DFT results

MnTaTe4 [P-3m1] by r²SCAN+rVV10 → bare plasma frequency ωpl 3.01 eV, root-mean-square Fermi velocity 4.56 ×10⁵ m/s, ρλ 26.8 ×10⁻¹⁶ Ω m², smallest intraband plasma frequency 1.13 eV, maximum Drude plasma frequency 3.61 eV, ρ0λ along the best axis 19.3 ×10⁻¹⁶ Ω m²
ordered YTaGe0.5Si0.5 [P4mm] by DFT-r2SCAN → bare plasma frequency ωpl 3.44 eV, root-mean-square Fermi velocity 5.52 ×10⁵ m/s, ρλ 24.3 ×10⁻¹⁶ Ω m², smallest intraband plasma frequency 1.99 eV, maximum Drude plasma frequency 3.97 eV, ρ0λ along the best axis 18.6 ×10⁻¹⁶ Ω m²
Cu3Ni2Sc [P6/mmm] by DFT-r2SCAN → bare plasma frequency ωpl 4.67 eV, root-mean-square Fermi velocity 5.00 ×10⁵ m/s, ρλ 12.6 ×10⁻¹⁶ Ω m², smallest intraband plasma frequency 4.54 eV, maximum Drude plasma frequency 4.93 eV, ρ0λ along the best axis 10.6 ×10⁻¹⁶ Ω m²
SnYZn [P63/mmc] by DFT-r2SCAN → bare plasma frequency ωpl 2.21 eV, root-mean-square Fermi velocity 5.32 ×10⁵ m/s, ρλ 55.9 ×10⁻¹⁶ Ω m², smallest intraband plasma frequency 1.71 eV, maximum Drude plasma frequency 2.42 eV, ρ0λ along the best axis 48.0 ×10⁻¹⁶ Ω m²
CrNiAl12 [Amm2] by DFT-r2SCAN → bare plasma frequency ωpl 2.55 eV, root-mean-square Fermi velocity 3.53 ×10⁵ m/s, ρλ 30.9 ×10⁻¹⁶ Ω m², smallest intraband plasma frequency 1.67 eV, maximum Drude plasma frequency 3.53 eV, ρ0λ along the best axis 17.6 ×10⁻¹⁶ Ω m²
V2ZnC [R3m] by DFT-r2SCAN → bare plasma frequency ωpl 1.88 eV, root-mean-square Fermi velocity 2.00 ×10⁵ m/s, ρλ 29.9 ×10⁻¹⁶ Ω m², smallest intraband plasma frequency 1.84 eV, maximum Drude plasma frequency 1.94 eV, ρ0λ along the best axis 29.1 ×10⁻¹⁶ Ω m²
GaNi6Ta [P-6m2] by DFT-r2SCAN → bare plasma frequency ωpl 2.51 eV, root-mean-square Fermi velocity 2.55 ×10⁵ m/s, ρλ 21.0 ×10⁻¹⁶ Ω m², smallest intraband plasma frequency 1.95 eV, maximum Drude plasma frequency 3.37 eV, ρ0λ along the best axis 11.3 ×10⁻¹⁶ Ω m²
K3ScOs2O9 [P-3m1] by DFT-r2SCAN → bare plasma frequency ωpl 2.89 eV, root-mean-square Fermi velocity 3.80 ×10⁵ m/s, ρλ 22.8 ×10⁻¹⁶ Ω m², smallest intraband plasma frequency 1.36 eV, maximum Drude plasma frequency 3.41 eV, ρ0λ along the best axis 16.4 ×10⁻¹⁶ Ω m²
At3Sr [P21/m] by r²SCAN+rVV10 → bare plasma frequency ωpl 3.76 eV, root-mean-square Fermi velocity 14.4 ×10⁵ m/s, ρλ 50.0 ×10⁻¹⁶ Ω m², smallest intraband plasma frequency 0.09 eV, maximum Drude plasma frequency 6.51 eV, ρ0λ along the best axis 16.7 ×10⁻¹⁶ Ω m²
Ho2Zn17 [P63/mmc] by DFT-r2SCAN → bare plasma frequency ωpl 4.06 eV, root-mean-square Fermi velocity 6.48 ×10⁵ m/s, ρλ 20.9 ×10⁻¹⁶ Ω m², smallest intraband plasma frequency 3.98 eV, maximum Drude plasma frequency 4.20 eV, ρ0λ along the best axis 19.7 ×10⁻¹⁶ Ω m²
AgLa3N3 [P4/mmm] by DFT-r2SCAN → bare plasma frequency ωpl 3.05 eV, root-mean-square Fermi velocity 4.56 ×10⁵ m/s, ρλ 27.0 ×10⁻¹⁶ Ω m², smallest intraband plasma frequency 2.17 eV, maximum Drude plasma frequency 3.40 eV, ρ0λ along the best axis 22.5 ×10⁻¹⁶ Ω m²
InPu2Rh2 [P4/mbm] by DFT-r2SCAN → bare plasma frequency ωpl 2.59 eV, root-mean-square Fermi velocity 2.12 ×10⁵ m/s, ρλ 19.9 ×10⁻¹⁶ Ω m², smallest intraband plasma frequency 2.41 eV, maximum Drude plasma frequency 2.93 eV, ρ0λ along the best axis 15.9 ×10⁻¹⁶ Ω m²
Ge3Rh2Sc3 [Cmcm] by DFT-r2SCAN → bare plasma frequency ωpl 2.37 eV, root-mean-square Fermi velocity 2.86 ×10⁵ m/s, ρλ 26.6 ×10⁻¹⁶ Ω m², smallest intraband plasma frequency 1.82 eV, maximum Drude plasma frequency 2.90 eV, ρ0λ along the best axis 19.4 ×10⁻¹⁶ Ω m²
Au3Ge4IrLa2 [P4mm] by DFT-r2SCAN → bare plasma frequency ωpl 4.33 eV, root-mean-square Fermi velocity 6.72 ×10⁵ m/s, ρλ 18.2 ×10⁻¹⁶ Ω m², smallest intraband plasma frequency 3.28 eV, maximum Drude plasma frequency 4.77 eV, ρ0λ along the best axis 15.3 ×10⁻¹⁶ Ω m²
In2IrRh [Pmmm] by DFT-r2SCAN → bare plasma frequency ωpl 5.28 eV, root-mean-square Fermi velocity 7.85 ×10⁵ m/s, ρλ 14.7 ×10⁻¹⁶ Ω m², smallest intraband plasma frequency 4.31 eV, maximum Drude plasma frequency 6.38 eV, ρ0λ along the best axis 9.70 ×10⁻¹⁶ Ω m²
Mg3Pd6Pt [P21/m] by DFT-r2SCAN → bare plasma frequency ωpl 3.13 eV, root-mean-square Fermi velocity 3.37 ×10⁵ m/s, ρλ 19.8 ×10⁻¹⁶ Ω m², smallest intraband plasma frequency 2.77 eV, maximum Drude plasma frequency 3.42 eV, ρ0λ along the best axis 16.5 ×10⁻¹⁶ Ω m²
GaNb2Sb3 [P-4m2] by DFT-r2SCAN → bare plasma frequency ωpl 1.84 eV, root-mean-square Fermi velocity 3.26 ×10⁵ m/s, ρλ 53.0 ×10⁻¹⁶ Ω m², smallest intraband plasma frequency 1.73 eV, maximum Drude plasma frequency 1.89 eV, ρ0λ along the best axis 47.6 ×10⁻¹⁶ Ω m²
Ag3STe2 [Cmcm] by r²SCAN+rVV10 → bare plasma frequency ωpl 2.75 eV, root-mean-square Fermi velocity 5.16 ×10⁵ m/s, ρλ 34.8 ×10⁻¹⁶ Ω m², smallest intraband plasma frequency 1.16 eV, maximum Drude plasma frequency 3.82 eV, ρ0λ along the best axis 18.5 ×10⁻¹⁶ Ω m²
Al2Co4La3 [C2/m] by DFT-r2SCAN → bare plasma frequency ωpl 2.69 eV, root-mean-square Fermi velocity 3.04 ×10⁵ m/s, ρλ 22.8 ×10⁻¹⁶ Ω m², smallest intraband plasma frequency 2.04 eV, maximum Drude plasma frequency 3.33 eV, ρ0λ along the best axis 15.1 ×10⁻¹⁶ Ω m²
AlCuPt2Sr [I-4m2] by DFT-r2SCAN → bare plasma frequency ωpl 4.73 eV, root-mean-square Fermi velocity 6.22 ×10⁵ m/s, ρλ 14.7 ×10⁻¹⁶ Ω m², smallest intraband plasma frequency 4.35 eV, maximum Drude plasma frequency 4.91 eV, ρ0λ along the best axis 13.8 ×10⁻¹⁶ Ω m²
Ga3Y3Zn8 [Immm] by DFT-r2SCAN → bare plasma frequency ωpl 4.27 eV, root-mean-square Fermi velocity 6.03 ×10⁵ m/s, ρλ 17.2 ×10⁻¹⁶ Ω m², smallest intraband plasma frequency 3.32 eV, maximum Drude plasma frequency 4.71 eV, ρ0λ along the best axis 14.3 ×10⁻¹⁶ Ω m²
Mn8Si [Fmm2] by DFT-r2SCAN → bare plasma frequency ωpl 3.17 eV, root-mean-square Fermi velocity 2.84 ×10⁵ m/s, ρλ 15.1 ×10⁻¹⁶ Ω m², smallest intraband plasma frequency 3.08 eV, maximum Drude plasma frequency 3.28 eV, ρ0λ along the best axis 14.5 ×10⁻¹⁶ Ω m²
Pd6TeZr [P4/mmm] by DFT-r2SCAN → bare plasma frequency ωpl 3.66 eV, root-mean-square Fermi velocity 4.00 ×10⁵ m/s, ρλ 16.4 ×10⁻¹⁶ Ω m², smallest intraband plasma frequency 3.28 eV, maximum Drude plasma frequency 3.84 eV, ρ0λ along the best axis 15.1 ×10⁻¹⁶ Ω m²
Al4Co3Zn [P4/mmm] by DFT-r2SCAN → bare plasma frequency ωpl 3.73 eV, root-mean-square Fermi velocity 5.50 ×10⁵ m/s, ρλ 20.1 ×10⁻¹⁶ Ω m², smallest intraband plasma frequency 1.93 eV, maximum Drude plasma frequency 4.36 eV, ρ0λ along the best axis 14.8 ×10⁻¹⁶ Ω m²
Fe5Si [P4/mmm] by DFT-r2SCAN → bare plasma frequency ωpl 4.52 eV, root-mean-square Fermi velocity 4.31 ×10⁵ m/s, ρλ 12.1 ×10⁻¹⁶ Ω m², smallest intraband plasma frequency 4.12 eV, maximum Drude plasma frequency 4.70 eV, ρ0λ along the best axis 12.0 ×10⁻¹⁶ Ω m²
Nb2RhIr [P4/mmm] by DFT-r2SCAN → bare plasma frequency ωpl 7.59 eV, root-mean-square Fermi velocity 6.69 ×10⁵ m/s, ρλ 6.10 ×10⁻¹⁶ Ω m², smallest intraband plasma frequency 7.49 eV, maximum Drude plasma frequency 7.77 eV, ρ0λ along the best axis 5.86 ×10⁻¹⁶ Ω m²
Ga2HfSc [Amm2] by DFT-r2SCAN → bare plasma frequency ωpl 3.82 eV, root-mean-square Fermi velocity 4.18 ×10⁵ m/s, ρλ 14.6 ×10⁻¹⁶ Ω m², smallest intraband plasma frequency 2.59 eV, maximum Drude plasma frequency 4.96 eV, ρ0λ along the best axis 8.54 ×10⁻¹⁶ Ω m²
Mg2Yb [P63/mmc] by DFT-r2SCAN → bare plasma frequency ωpl 3.59 eV, root-mean-square Fermi velocity 4.01 ×10⁵ m/s, ρλ 16.4 ×10⁻¹⁶ Ω m², smallest intraband plasma frequency 3.58 eV, maximum Drude plasma frequency 3.60 eV, ρ0λ along the best axis 16.3 ×10⁻¹⁶ Ω m²
CoTaTe2 [P21/c] by r²SCAN+rVV10 → bare plasma frequency ωpl 0.62 eV, root-mean-square Fermi velocity 1.38 ×10⁵ m/s, ρλ 191 ×10⁻¹⁶ Ω m², smallest intraband plasma frequency 0.56 eV, maximum Drude plasma frequency 0.65 eV, ρ0λ along the best axis 173 ×10⁻¹⁶ Ω m²
AgGa2Zn4 [P1] by DFT-r2SCAN → bare plasma frequency ωpl 5.15 eV, root-mean-square Fermi velocity 8.25 ×10⁵ m/s, ρλ 16.3 ×10⁻¹⁶ Ω m², smallest intraband plasma frequency 4.29 eV, maximum Drude plasma frequency 6.19 eV, ρ0λ along the best axis 12.0 ×10⁻¹⁶ Ω m²
In4NiSc5 [P4/mmm] by DFT-r2SCAN → bare plasma frequency ωpl 3.95 eV, root-mean-square Fermi velocity 4.85 ×10⁵ m/s, ρλ 16.8 ×10⁻¹⁶ Ω m², smallest intraband plasma frequency 3.60 eV, maximum Drude plasma frequency 4.11 eV, ρ0λ along the best axis 15.1 ×10⁻¹⁶ Ω m²
Ag3Ga5 [Imm2] by DFT-r2SCAN → bare plasma frequency ωpl 6.81 eV, root-mean-square Fermi velocity 10.1 ×10⁵ m/s, ρλ 11.3 ×10⁻¹⁶ Ω m², smallest intraband plasma frequency 5.81 eV, maximum Drude plasma frequency 7.65 eV, ρ0λ along the best axis 9.40 ×10⁻¹⁶ Ω m²